Computed values

[PET-MAD, on structures that it relaxed and DFT didn't] GaCu2Sc3(11-20) surface (P-3m1) (remark: on (11−20), with the saddle 0.99 eV below the gas): barrier to splitting gaseous H2O by a learned potential, which relaxed the structures = 0.00 eV